compound, space group, system, method, remark, result
AuSn2In, "I-4m2, #119", -, optB88-vdW, -, density of states within about 0.2 eV of the Fermi level 0.421 states/eV per atom; mean Fermi velocity 9.917 10⁵ m/s
Cd4Cu, "I4/mmm, #139", -, optB88-vdW, -, density of states within about 0.2 eV of the Fermi level 0.350 states/eV per atom
CaCoSb2, P4/nmm, at 4 GPa, LDA, -, density of states within about 0.2 eV of the Fermi level 0.583 states/eV per atom; spin polarisation near the Fermi level 8.11 %; largest spin moment on one atom 0.484 μB; orbital moment of the most magnetic element 0.035 μB
Mg2ScCu(100), "I4/mmm, #139", 6.7 Å slab, GGA-PBEsol, doubtful, density of states within about 0.2 eV of the Fermi level 0.722 states/eV per atom
MgAuZn2, P4/mmm, -, MS2, -, density of states within about 0.2 eV of the Fermi level 0.289 states/eV per atom; mean Fermi velocity 11.84 10⁵ m/s
Au3Ag, P63/mmc, -, WC, -, density of states within about 0.2 eV of the Fermi level 0.331 states/eV per atom
TbPtAs, "F-43m, #216", -, LDA (VWN), -, density of states within about 0.2 eV of the Fermi level 3.433 states/eV per atom; mean Fermi velocity 0.282 10⁵ m/s; spin polarisation near the Fermi level -98.82 %; largest spin moment on one atom 5.923 μB
ThNiAl, "P-62m, #189", -, GGA-PBEsol, -, density of states within about 0.2 eV of the Fermi level 0.467 states/eV per atom